Formula  Symmetry  Method  Result
HfTiPb2  I4/mmm  r2SCAN meta-GGA  unit cell volume 177.8 Å³; number of formula units Z 2
RbZr$_{3}$C$_{2}$O$_{2}$  P3m1, no. 156  r2SCAN meta-GGA  unit cell volume 113.9 Å³; number of formula units Z 1
Zr2Ti2Pd3PtSi4  Fmm2  PET-OMat-S (machine-learned potential)  cell volume V (48 atoms) 861.0 Å³; volume per atom 17.94 Å³
Cd$_{3}$Hg$_{2}$S$_{3}$Te$_{2}$  I$\bar{4}$m2, no. 119  SOGGA11  unit cell volume 643.3 Å³; number of formula units Z 2; volume per atom 32.16 Å³
SnMoO$_{5}$  Amm2, no. 38  DFT (PBE)  unit cell volume 206.4 Å³; number of formula units Z 2
Y$_{2}$CoVN$_{4}$  P2$_{1}$/c, no. 14  r2SCAN meta-GGA  volume of the conventional unit cell 387.2 Å³; number of atoms in the cell 32; volume per atom 12.10 Å³
InGaAlAs3  Cm  PBE+D3  unit-cell volume (Z = 2) 301.0 Å³
CdGeP$_{2}$  Pna2$_{1}$, no. 33  r2SCAN meta-GGA  unit-cell volume 360.0 Å³; number of atoms in the cell 16